Computed values

formula	symmetry	system	method	result
cesium tetrafluoroantimonate	Pmmn, no. 59	-	r2SCAN+rVV10	magnetic moment 0.00 μB/atom
zinc-blende beryllium telluride	-	(110) face	r2SCAN+rVV10	surface ionization energy 5.48 eV
LaB2N3	P-62m, no. 189	-	DFT (r2SCAN)	electronic permittivity by r2SCAN 5.48
In2BiSbTe6	Cm, no. 8	2D sheet, number of layers: 1	PET-MAD-S 1.6+D3(BJ) (machine-learned potential)	cleavage energy 0.35 J/m2
Ga2PAs	R-3m	on the lattice of Al2PAs	DFT-PBEsol	density of states within about 0.2 eV of the Fermi level 0.448 states/eV per atom; mean Fermi velocity 8.420 10⁵ m/s; Drude plasma energy (mean over directions) 8.058 eV; Drude plasma energy (in the basal plane) 8.036 eV; Drude plasma energy (along c) 8.103 eV; resistivity times mean free path, ρλ (mean over directions) 8.033 10⁻¹⁶ Ω m²
SnCd4GeSi2N8	P1, no. 1	-	PBE+D3	calculated band gap 1.13 eV
CdI2-type palladium ditelluride	-	at 1 GPa	DFT-PBEsol	change in volume -1.408 %
AlLaBaO4	I4mm, no. 107	compare: structure	RPBE	volume in RPBE 14.21 Å³ per atom; formation energy in RPBE -2.833 eV per atom